Simulation summary

We ran the RPA on formation and cohesion (on r2SCAN's orbitals) on Sc3Sn (space group P63/mmc) (remark: from white Sn) and found that its formation energy by the RPA is -0.44 eV per atom.
When C12H16N2O5 (space group P-1) is calculated with r2SCAN+rVV10, the energy above hull is 138 meV/atom, the cohesive energy is 4.80 eV/atom and the density is 1.50 g/cm³.
We ran r2SCAN with spin–orbit coupling on electrons in Sr2SnTe2S2 (space group P21/m) (remark: The undoped crystal's own electrons and holes change the coefficient by 10 μV/K or more up to 10¹⁸ per cm³ at 600 K and up to 10¹⁹ at 900 K, and the second set's often at heavier doping and lower temperature too. Those values hang on the gap, and on giving electrons and holes the same relaxation time. r2SCAN usually makes a gap too narrow. HSE06 gives these bands a gap of 0.87 eV) and found that its Seebeck coefficient at 300 K (doping 1e+18 per cm³) is -426 μV/K, its Seebeck coefficient at 300 K (doping 1e+19 per cm³) is -234 μV/K, its Seebeck coefficient at 300 K (doping 1e+20 per cm³) is -82 μV/K and its Seebeck coefficient at 300 K (doping 1e+21 per cm³) is -28 μV/K.
When SrNbP (space group P4/nmm) is calculated with r2SCAN+rVV10, the states at the Fermi level is 0.24 per eV per atom.
We ran SevenNet-l3i5+D3(BJ) (machine-learned potential) on SrPbSO6 (space group P312) and found that its bulk modulus is 94 GPa.
As measured, Ga2O3 (monoclinic, C2/m) has a formation enthalpy of -1089.1 kJ/mol, or -2.2576 eV/atom (298 K). We ran r2SCAN+U on corundum-type gallium oxide and found that its formation energy is -2.16 eV/atom.
When AgCuGa2Se4 (space group I-4) (at 300 K) is calculated with r2SCAN, the frequency below which heat is carried (50%) is 24 cm-1 and the frequency below which heat is carried (90%) is 82 cm-1.
We ran HSE06 on CsSbTe2 (space group R3m) and found that its calculated band gap is 1.10 eV.
When AgScTe2 (space group P-421m) is calculated with r2SCAN+rVV10, the highest phonon frequency is 235 cm-1, the highest longitudinal phonon frequency at gamma is 235 cm-1, the mean phonon frequency is 114 cm-1, the Debye temperature of the mean phonon frequency is 219 K, the widest phonon gap is 14 cm-1 and the zero point energy is 21.2 meV/atom.
When K2Pd3P2 (space group Cmcm) is calculated with r2SCAN, the volume is 24.0 Å³/atom.
We ran r2SCAN on Nb2AuAl3 (space group P63/mmc) and found that its formation energy is -0.52 eV/atom.
We ran PET-OMAD-S (machine-learned potential) on HfNb2N (space group P4/nmm) and found that its elastic constant C44 is 39.33 GPa, its Poisson's ratio (Hill average) is 0.360, its longitudinal speed of sound in a polycrystal is 4.895 km/s, its transverse speed of sound in a polycrystal is 2.290 km/s and its elastic Debye temperature is 313.3 K.
When Ba3Se2Te (space group P-3m1) (on the lattice of Pb3Se2Te) is calculated with B3LYP+SOC, the calculated smallest direct gap is 2.299 eV.
When a film of Co(100) (Fm-3m) on MnF2(100) (P42/mnm) is calculated with r2SCAN+rVV10 (remark: this method failed a lab check: work of separation), the work of separation is 0.90 J/m².
When La2ZrN2Se2 (space group I4/mmm) is calculated with HSE06, the volume is 20.1 Å³/atom.
In experiments on AcOBr (P4/nmm), the density is 7.89 g/cm³ (tetragonal). When actinium oxybromide (space group P4/nmm) is calculated with r2SCAN, the energy above hull is 0.0 meV/atom, the cohesive energy is 5.87 eV/atom, the density is 7.61 g/cm³ and the formation energy with spin-orbit coupling is -3.302 eV/atom.
When Sr2Pb2HoCu3O8 (space group P21/c) is calculated with r2SCAN+U, the field gradient Vzz (Sr) is -0.82 ×10²¹ V/m², the field gradient's asymmetry (Sr) is 0.87, the quadrupole coupling size (Sr) is 6.05 MHz, the highest NQR line (Sr) is 0.944 MHz, the field gradient Vzz (Pb) is -47.6 ×10²¹ V/m² and the field gradient's asymmetry (Pb) is 0.37.
When Cu5Au (space group Cm) is calculated with r2SCAN, the states at the Fermi level is 0.29 per eV per atom.
We ran HSE06 with spin–orbit coupling on n-type carriers in La6UO12 (space group R-3) (remark: The electrons are so heavy that they may hop rather than move in bands, which the calculation assumes) and found that its Seebeck coefficient at 300 K (doping 1e+18 per cm³) is -743 μV/K, its Seebeck coefficient at 300 K (doping 1e+19 per cm³) is -544 μV/K, its Seebeck coefficient at 300 K (doping 1e+20 per cm³) is -345 μV/K and its Seebeck coefficient at 300 K (doping 1e+21 per cm³) is -134 μV/K.
We ran PBEsol on InAlB2P4 (space group Pmm2) and found that its volume is 16.6 Å³/atom.
We ran r2SCAN on Na2Cr2AsSe6 (space group C2/m) and found that its electrons per atom (filled shells, Cr 3d) is 4.7, its band centre from the valence band top (filled shells, Cr 3d) is -2.08 eV, its electrons per atom (filled shells, As 4s) is 1.8, its band centre from the valence band top (filled shells, As 4s) is -10.66 eV, its electrons per atom (filled shells, As 4p) is 2.7 and its electrons per atom (filled shells, Se 4p) is 4.6.
We ran r2SCAN on NbVAl2 (space group I4/mmm) and found that its field gradient Vzz (Nb) is 3.99 ×10²¹ V/m², its field gradient's asymmetry (Nb) is 0.13, its quadrupole coupling size (Nb) is 30.8 MHz, its highest NQR line (Nb) is 5.14 MHz, its field gradient Vzz (V) is 3.97 ×10²¹ V/m² and its field gradient's asymmetry (V) is 0.01.
When Ca2CdO3 (space group P-3m1) is calculated with r2SCAN, the density is 4.95 g/cm³, the energy above competing phases is 4 meV/atom and the cohesive energy is 4.86 eV/atom.
We ran r2SCAN on HfNi2Ru4Zn (space group Amm2) (-0.75% biaxial strain in the (001) plane) and found that its longest distance from Hf to its first shell of neighbours is 2.755 Å and its strain normal to the (001) plane is 0.918 %.